Computed values

r2SCAN meta-GGA predicts that the 119Sn Mössbauer spectrum of Sr2MgGa3Sn4 [P-4m2] has a mean isomer shift against CaSnO3 or SnO2 of 2.14 mm/s.
r2SCAN + SOC gives p-type transport in CaLa2S2F4 [I4/mmm, No. 139] a highest power factor over relaxation time (with a coefficient of at least 100 microvolt per K, 300 K) of 8.2 ×10¹⁰ W/(m K² s).
r2SCAN meta-GGA gives Sc2Cu4Be3 [Fmmm, No. 69] a states at the Fermi level of 0.51 per eV per atom.
r2SCAN and r2SCAN+rVV10 gives CsHoZnTe3 [Cmcm, No. 63] an electronic permittivity of 6.11, an ionic permittivity of 5.31, a refractive index of 2.47, a birefringence of 0.414, a reflectance below the gap of 0.180 and an electronic polarisability of 31.8 Å³ per formula unit.
r2SCAN meta-GGA gives BaIn8 [I4/mmm] an elastic constant (C11) of 58.5 GPa, an elastic constant (C12) of 18.4 GPa, an elastic constant (C13) of 28.2 GPa, an elastic constant (C33) of 44.3 GPa and an elastic constant (C44) of 12.3 GPa.
r2SCAN+U gives copper manganite (CuMn2O4) [I4_1/amd, No. 141] a daylight through a 10 nm film of 74 %, a width of hyperbolic range of 0.00 eV and a mean interband ε2 from 800 to 2500 nm of 9.1.
r2SCAN meta-GGA predicts that SrFeTa2N4 [Cmcm, No. 63] has a field gradient Vzz (Sr) of -5.29 ×10²¹ V/m², a field gradient's asymmetry (Sr) of 0.56, a quadrupole coupling size (Sr) of 39.0 MHz, a highest NQR line (Sr) of 6.33 MHz, a field gradient Vzz (Fe) of 2.55 ×10²¹ V/m² and a field gradient's asymmetry (Fe) of 0.96.
r2SCAN + SOC gives holes in Hg4TeSeS2 [I-42m] (remark: The undoped crystal's own electrons and holes change the coefficient by 10 μV/K or more up to 10¹⁹ per cm³ at 300 K, up to 10²⁰ at 600 K and up to 10²⁰ at 900 K, and the second set's often at heavier doping and lower temperature too. Those values, of which some even have their sign reversed, hang on the gap, and on giving electrons and holes the same relaxation time. r2SCAN usually makes a gap too narrow) a highest power factor over relaxation time (300 K) of 8.6 ×10¹⁰ W/(m K² s), a highest power factor over relaxation time (600 K) of 29 ×10¹⁰ W/(m K² s) and a highest power factor over relaxation time (900 K) of 53 ×10¹⁰ W/(m K² s).
r2SCAN+rVV10 predicts that F-43m cadmium selenide (100) deposited on P4/nmm thorium oxysulfide (001) has a work of separation of 0.33 J/m², a shortest distance across of 2.77 Å and an interface dipole of 0.25 eV.
HSE06 hybrid DFT predicts that TlAcSe2 [R-3m, No. 166] has a calculated least direct gap of 2.41 eV, a calculated band gap with spin-orbit coupling of 2.24 eV and a calculated least direct gap with spin-orbit coupling of 2.24 eV.
r2SCAN meta-GGA predicts that SrPd3Zn2 [P6/mmm, No. 191] has an energy of formation of -0.68 eV/atom.
HSE06 + SOC predicts that holes in LiBeBO3 [P-1] (remark: The holes are so heavy that they may hop rather than move in bands, which the calculation assumes) has a Seebeck coefficient at 900 K (doping 1e+18 per cm³) of 880 μV/K, a Seebeck coefficient at 900 K (doping 1e+19 per cm³) of 682 μV/K, a Seebeck coefficient at 900 K (doping 1e+20 per cm³) of 484 μV/K and a Seebeck coefficient at 900 K (doping 1e+21 per cm³) of 285 μV/K.
r2SCAN with HSE06 band edges predicts that a native Se interstitial (Se_{i}) in Be5Te3Se2 [I-4m2, No. 119] has a zero phonon line (hole capture at charge -2) of 2.38 eV, a relaxation energy (hole capture at charge -2) of 0.97 eV, an emission peak if radiative (hole capture at charge -2) of 1.40 eV and an emission width at 300 K (hole capture at charge -2) of 0.55 eV.
r2SCAN+rVV10 with HSE06 band edges gives Br on Se's site in BiAl2Se4 [P4/nnc] a zero phonon line (hole capture at charge 0) of 2.16 eV, a relaxation energy (hole capture at charge 0) of 0.74 eV, a mean phonon energy (hole capture at charge 0) of 19 meV, a lower bound on the Huang Rhys factor (hole capture at charge 0) of 38.2, a classical barrier to nonradiative capture (hole capture at charge 0) of 0.68 eV and an emission peak if radiative (hole capture at charge 0) of 1.42 eV.
r2SCAN+rVV10 predicts that Rb5AmO4 [Pmmn] has a largest spin moment within a sphere of 5.04 μB.
r2SCAN meta-GGA gives Mg2Ag6Al [P4_2/mnm, No. 136] an elastic constant (C11) of 150 GPa, an elastic constant (C12) of 50.5 GPa, an elastic constant (C13) of 76.1 GPa, an elastic constant (C33) of 118 GPa, an elastic constant (C44) of 38.4 GPa and an elastic constant (C66) of 17.0 GPa.
r2SCAN meta-GGA gives Pt3GaB [R32, No. 155] a volume of 14.7 Å³/atom.
r2SCAN+U gives MgFeAs2O7 [P21/c] a net moment of 0.00 μB/atom.
r2SCAN meta-GGA predicts that Sr2PtN2 [I4/mmm, No. 139] (at 300 kelvin) has a lattice thermal conductivity within one 100 nm grain (a) of 4.6 W/(m K), a lattice thermal conductivity within one 100 nm grain (b) of 4.6 W/(m K) and a lattice thermal conductivity within one 100 nm grain (c) of 6.9 W/(m K).
r2SCAN meta-GGA predicts that CdHCl [P2_1/c, No. 14] has a mean Bader basin volume (Cd) of 25.7 Å³, a mean Bader basin volume (H) of 8.7 Å³ and a mean Bader basin volume (Cl) of 28.4 Å³.
DFT (PBEsol) gives IrNi4CuAl4 [Cm, No. 8] a shortest distance from Cu to its first shell of neighbours of 2.478 Å and a longest distance from Cu to its first shell of neighbours of 2.660 Å.
r2SCAN + SOC predicts that Bi3InO7 [C2221] (remark: The undoped crystal's own electrons and holes change the coefficient by 10 μV/K or more up to 10¹⁹ per cm³ at 300 K, up to 10²⁰ at 600 K and up to 10²¹ at 900 K, and the second set's often at heavier doping and lower temperature too. Those values, of which some even have their sign reversed, hang on the gap, and on giving electrons and holes the same relaxation time. r2SCAN usually makes a gap too narrow. HSE06 gives these bands a gap of 0.39 eV) has a undoped carriers of each sign (300 K) of 3.5e+18 per cm³, a undoped carriers of each sign (600 K) of 9.9e+19 per cm³ and a undoped carriers of each sign (900 K) of 3.5e+20 per cm³.
HSE06 hybrid DFT predicts that TaNb2N3 [P31m, No. 157] (in the unit cell of TaW2N3) has a calculated band gap of 0.00 eV.
r2SCAN meta-GGA predicts that Ca3Pd2Zn7 [R-3m, No. 166] has a states at the Fermi level per eV per atom of its element (Ca 3d) of 0.58, a states at the Fermi level per eV per atom of its element (Pd 4d) of 0.22 and a states at the Fermi level per eV per atom of its element (Zn 3d) of 0.008.
PET-OMat-S (machine-learned potential) predicts that Ge5S2Se2Te [R3m] has a shear modulus (Hill average) of 20.21 GPa, a Young's modulus (Hill average) of 50.91 GPa, an elastic constant C11 of 80.21 GPa, an elastic constant C12 of 24.76 GPa, an elastic constant C13 of 25.43 GPa and an elastic constant C33 of 34.30 GPa.
r2SCAN meta-GGA predicts that Mg11Pd4Au9 [Cmmm, No. 65] has a states at Fermi level with spin-orbit coupling of 0.31 per eV per atom.
HSE06 hybrid DFT predicts that a Dy atom occupying a Li lattice site (Dy_{Li}) in K2LiAlH6 [R-3m, No. 166] (remark: 4f levels left out) has a transition level above valence band (+2/+1) of 2.11 eV, a transition level below conduction band (+2/+1) of 1.58 eV, a transition level above valence band (+1/0) of 2.85 eV and a transition level below conduction band (+1/0) of 0.83 eV.
r2SCAN meta-GGA gives V3RhN [Pm-3m, No. 221] an interband ε2 (0.5 eV) of 57, an interband ε2 (0.75 eV) of 57, an interband ε2 (1 eV) of 54, an interband ε2 (1.25 eV) of 41, an interband ε2 (1.5 eV) of 36 and an interband ε2 (2 eV) of 27.
r2SCAN+U+rVV10 gives Tl2SrFeCl6 [P21/c] a band centre from the valence band top (filled shells, Cl 3p) of -2.42 eV.
r2SCAN meta-GGA gives Mn5Co6Al [Cmmm, No. 65] a calculated band gap of 0.00 eV.
r2SCAN+rVV10 gives Rb3NpSb3Se8 [R-3m, No. 166] a largest spin moment within a sphere of 3.07 μB.
optB86b-vdW predicts that In3O4F [P-3, No. 147] has a barrier to sliding of 3.51 meV/Å² and a barrier to sliding, at the harder gap if there are two of 3.51 meV/Å².